Simulation summary

Mn-Rh-Zn compound MnRh₂Zn [P4/mmm] by DFT (r2SCAN) => plasma energy 3.71 eV, vF,rms 3.43 ×10⁵ m/s, ρ0λ product 13.6 ×10⁻¹⁶ Ω m², minimum plasma frequency 3.37 eV, largest intraband plasma frequency 3.87 eV, best-axis ρλ 12.8 ×10⁻¹⁶ Ω m²
Bi₂OS₂ (001) covered by GaAs (100) by r²SCAN+rVV10 => work of separation W_sep 0.561 J m⁻², shortest film–substrate distance 2.78 Å, dipole-induced potential shift at the interface 0.608 eV
Co-Zn compound Co₄Zn₃ [I4/mmm] by DFT (r2SCAN) => unscreened Drude plasma frequency ħω_p 6.70 eV, minimum unscreened plasma energy over polarizations 5.86 eV, lowest plasmon energy ħω_pl 13.30 eV, −ε1/ε2 at 633 nm 0.51, opaque-surface solar absorptance α_sol 31 %, T_vis of a 10 nm film 24 %
Mg-Ag-In compound Mg₄Ag₅In [P4/mmm] by DFT (r2SCAN) (remark: metallic, and in good metals electrons carry most of the heat) => bulk-to-shear modulus ratio 2.61, longitudinal acoustic velocity 3.99 km s⁻¹, shear-wave speed cs 2.01 km s⁻¹, average sound velocity 2.25 km s⁻¹, θ_Debye 254 K, theoretical minimum κL 0.64 W/m·K
Heusler ScPd2Al [Fm-3m] by DFT (r2SCAN) => 400–700 nm absorption cross section per volume of a sphere in water in the small-particle limit 28 μm²/μm³, 700–1350 nm absorption cross section per volume of a sphere in water in the small-particle limit 4.5 μm²/μm³
Na2CaCdAs2 [Pmc21] by DFT (r2SCAN) => calculated smallest direct gap 0.72 eV
barium yttrium copper selenide BaYCuSe₃ [Cmcm] by DFT (PBEsol) => lowest optical phonon frequency at Γ (imaginary shown as negative) 47.45 cm⁻¹
BiMgAuTe3 [P21/m] by hybrid DFT (HSE06) => calculated band gap with SOC 0.00 eV
RbMgSbCl₆ [P312] by AM05 => electron effective mass m* 1.35 m_0
Zn₃Se₂S [Cmc2₁] by DFT (r2SCAN) => ΔE_mix vs. P63mc ZnS and P63mc ZnSe 4.283 meV per atom
Nb-Ni-Pt compound NbNi₄Pt [F4̄3m] by DFT (r2SCAN) (remark: metallic, and in good metals electrons carry most of the heat) => bulk-to-shear modulus ratio 2.04, longitudinal acoustic velocity 5.88 km s⁻¹, shear-wave speed cs 3.20 km s⁻¹, average sound velocity 3.57 km s⁻¹, θ_Debye 462 K, theoretical minimum κL 1.3 W/m·K
Fe-Ni-Pt compound Fe₃NiPt₂ [C2/m] by DFT (r2SCAN) => theoretical density 12.9 g/cm³
Pt-Ga-Sn compound PtGaSn [F4̄3m] by DFT (r2SCAN) => interband contribution to ε2 at 0.5 eV 33, interband contribution to ε2 at 0.75 eV 22, interband contribution to ε2 at 1 eV 17, interband contribution to ε2 at 1.25 eV 15, interband contribution to ε2 at 1.5 eV 14, interband contribution to ε2 at 2 eV 12
ordered InHf₀.₅Zr₀.₅F₅ [Cm] by DFT (PBEsol) => mean bond length between the Hf site and its 6 nearest neighbours 2.012 Å
hafnium zinc indium carbide Hf₄ZnInC₂ [P6̄m2] by DFT (r2SCAN) => magnitude of CQ(In) 475 MHz, highest ν_NQR(In) 79.2 MHz, electric field gradient Vzz at C 0.24 ×10²¹ V/m², ηQ(C) 0.00
strontium cadmium rhodium oxide Sr₃CdRhO₆ [R3̄c] by DFT (r2SCAN) => electric field gradient Vzz at Rh -15.6 ×10²¹ V/m², ηQ(Rh) 0.22, electric field gradient Vzz at O 7.25 ×10²¹ V/m², ηQ(O) 0.77, magnitude of CQ(O) 4.49 MHz, highest ν_NQR(O) 1.23 MHz
Bi(TeO₃)I [P2₁/c] by r²SCAN+rVV10 => bulk-to-shear modulus ratio 1.81, longitudinal acoustic velocity 2.72 km s⁻¹, shear-wave speed cs 1.54 km s⁻¹, average sound velocity 1.71 km s⁻¹, θ_Debye 185 K, theoretical minimum κL 0.43 W/m·K
Mg2Zn3SeS4 [I-4m2], F on S's site, site 4f at 0 0.5 0.64 by r²SCAN with HSE06 band edges => zero-phonon line for hole capture in charge state -1 2.43 eV, reorganisation energy λ for hole capture by a centre of charge -1 1.06 eV, avg. phonon energy (h⁺ capture at q = -1) 22 meV, Huang–Rhys factor S (lower bound, hole capture, q = -1) 48.3, classical hole capture barrier (q = -1) 0.44 eV, Eem (radiative h⁺ capture, initial charge -1) 1.37 eV
CoB [Pnma], electrons by r²SCAN + spin-orbit coupling (remark: The undoped crystal's own electrons and holes change the coefficient by 10 μV/K or more up to 10²⁰ per cm³ at 300 K, up to 10²¹ at 600 K and up to 10²¹ at 900 K, and the second set's often at heavier doping and lower temperature too. Those values, of which some even have their sign reversed, hang on the overlap, and on giving electrons and holes the same relaxation time. r2SCAN can close a real gap. HSE06 gives these bands a gap of 0.11 eV) => max. power factor/τ (T = 300 K) 19 ×10¹⁰ W/(m K² s), max. power factor/τ (T = 600 K) 22 ×10¹⁰ W/(m K² s), max. power factor/τ (T = 900 K) 21 ×10¹⁰ W/(m K² s)
ordered Mg₀.₂₅Cd₀.₇₅Te [P4̄3m], Co substitutional on Mg (CoMg) by r²SCAN+rVV10 with HSE06 band edges => transition level ε(-/0) measured from the VBM 1.66 eV, transition level ε(-/0) measured down from the CBM 0.34 eV
monolayer GaSe stacked on monolayer PtO₂ by r²SCAN+rVV10 with HSE06 band edges (remark: this method failed a lab check: barrier for holes) => hole barrier from PtO₂ into GaSe -1.795 eV
Ge₂₃WN₃₂ [R3̄m] by DFT (r2SCAN) => max. atomic moment 0.85 μB, Js 0.00 T, energy by which FM order is favored over the best competing order -2 meV per magnetic atom
Au-Ag-Sn compound Au₂AgSn [R3m] by DFT (r2SCAN) (remark: doubtful) => ⟨vF⟩ 10.46 10⁵ m/s
Hf₂SnS₄TeSe [Cm], [100]–[010] shear strain: +3.38% by rVV10 => lowest optical phonon frequency at Γ (imaginary shown as negative) 37.91 cm⁻¹